First-principles data

r2SCAN run on Ca₂Pt₈Si (Amm2, no. 38) finished: total magnetic moment per formula unit = 0.00 μB